DFT results

* antifluorite potassium hexachloroplatinate(IV), electron transport: HSE06 + spin-orbit coupling Seebeck coefficient at 900 K (doping 1e+18 per cm³) -671 μV/K, Seebeck coefficient at 900 K (doping 1e+19 per cm³) -473 μV/K, Seebeck coefficient at 900 K (doping 1e+20 per cm³) -278 μV/K, Seebeck coefficient at 900 K (doping 1e+21 per cm³) -104 μV/K
* AlSnSe (space group R-3m), electron transport: HSE06 + spin-orbit coupling Seebeck coefficient at 900 K (doping 1e+18 per cm³) -31 μV/K, Seebeck coefficient at 900 K (doping 1e+19 per cm³) -31 μV/K, Seebeck coefficient at 900 K (doping 1e+20 per cm³) -40 μV/K, Seebeck coefficient at 900 K (doping 1e+21 per cm³) -73 μV/K
* ordered CuIn0.5Al0.5S2 (space group I-42m), free holes: r2SCAN + spin-orbit coupling (remark: The undoped crystal's own electrons and holes change the coefficient by 10 μV/K or more up to 10¹⁸ per cm³ at 900 K, and the second set's often at heavier doping and lower temperature too. Those values hang on the gap, and on giving electrons and holes the same relaxation time. r2SCAN usually makes a gap too narrow. HSE06 gives these bands a gap of 1.75 eV) Seebeck coefficient at 900 K (doping 1e+18 per cm³) 294 μV/K, Seebeck coefficient at 900 K (doping 1e+19 per cm³) 574 μV/K, Seebeck coefficient at 900 K (doping 1e+20 per cm³) 387 μV/K, Seebeck coefficient at 900 K (doping 1e+21 per cm³) 206 μV/K
* ZnSnO2 (space group C2/m), free holes: HSE06 + spin-orbit coupling Seebeck coefficient at 900 K (doping 1e+18 per cm³) 803 μV/K, Seebeck coefficient at 900 K (doping 1e+19 per cm³) 605 μV/K, Seebeck coefficient at 900 K (doping 1e+20 per cm³) 407 μV/K, Seebeck coefficient at 900 K (doping 1e+21 per cm³) 214 μV/K
* příbramite (copper antimony diselenide), electron transport: HSE06 + spin-orbit coupling Seebeck coefficient at 900 K (doping 1e+18 per cm³) -679 μV/K, Seebeck coefficient at 900 K (doping 1e+19 per cm³) -524 μV/K, Seebeck coefficient at 900 K (doping 1e+20 per cm³) -328 μV/K, Seebeck coefficient at 900 K (doping 1e+21 per cm³) -140 μV/K
* vacancy-ordered double perovskite cesium hexaiodoplatinate, free holes: r2SCAN + spin-orbit coupling (remark: The undoped crystal's own electrons and holes change the coefficient by 10 μV/K or more up to 10¹⁹ per cm³ at 600 K and up to 10²⁰ at 900 K, and the second set's often at heavier doping and lower temperature too. Those values, of which some even have their sign reversed, hang on the gap, and on giving electrons and holes the same relaxation time. r2SCAN usually makes a gap too narrow. HSE06 gives these bands a gap of 1.04 eV) Seebeck coefficient at 900 K (doping 1e+18 per cm³) -191 μV/K, Seebeck coefficient at 900 K (doping 1e+19 per cm³) -37 μV/K, Seebeck coefficient at 900 K (doping 1e+20 per cm³) 331 μV/K, Seebeck coefficient at 900 K (doping 1e+21 per cm³) 178 μV/K
* Ba2SrB2S6 (space group C2/m), free holes: HSE06 + spin-orbit coupling Seebeck coefficient at 900 K (doping 1e+18 per cm³) 703 μV/K, Seebeck coefficient at 900 K (doping 1e+19 per cm³) 505 μV/K, Seebeck coefficient at 900 K (doping 1e+20 per cm³) 308 μV/K, Seebeck coefficient at 900 K (doping 1e+21 per cm³) 125 μV/K
* beta-PrZnPO (space group R-3m), electrons: HSE06 Seebeck coefficient at 900 K (doping 1e+18 per cm³) -716 μV/K, Seebeck coefficient at 900 K (doping 1e+19 per cm³) -518 μV/K, Seebeck coefficient at 900 K (doping 1e+20 per cm³) -322 μV/K, Seebeck coefficient at 900 K (doping 1e+21 per cm³) -136 μV/K
* CaYCuS3 (space group Cmcm), electron transport: r2SCAN + spin-orbit coupling Seebeck coefficient at 900 K (doping 1e+18 per cm³) -619 μV/K, Seebeck coefficient at 900 K (doping 1e+19 per cm³) -421 μV/K, Seebeck coefficient at 900 K (doping 1e+20 per cm³) -229 μV/K, Seebeck coefficient at 900 K (doping 1e+21 per cm³) -77 μV/K
* SrErCuS3 (space group Cmcm), electron transport: HSE06 Seebeck coefficient at 900 K (doping 1e+18 per cm³) -572 μV/K, Seebeck coefficient at 900 K (doping 1e+19 per cm³) -375 μV/K, Seebeck coefficient at 900 K (doping 1e+20 per cm³) -188 μV/K
* HgInAsSe (space group R3m), free holes: r2SCAN + spin-orbit coupling (remark: The undoped crystal's own electrons and holes change the coefficient by 10 μV/K or more up to 10¹⁹ per cm³ at 300 K, up to 10¹⁹ at 600 K and up to 10²⁰ at 900 K, and the second set's often at heavier doping and lower temperature too. Those values, of which some even have their sign reversed, hang on the gap, and on giving electrons and holes the same relaxation time. r2SCAN can close a real gap) Seebeck coefficient at 900 K (doping 1e+18 per cm³) -47 μV/K, Seebeck coefficient at 900 K (doping 1e+19 per cm³) 11 μV/K, Seebeck coefficient at 900 K (doping 1e+20 per cm³) 210 μV/K, Seebeck coefficient at 900 K (doping 1e+21 per cm³) 112 μV/K
* BaAg2SiSeS3 (space group P1), free holes: r2SCAN + spin-orbit coupling Seebeck coefficient at 900 K (doping 1e+18 per cm³) 541 μV/K, Seebeck coefficient at 900 K (doping 1e+19 per cm³) 345 μV/K, Seebeck coefficient at 900 K (doping 1e+20 per cm³) 164 μV/K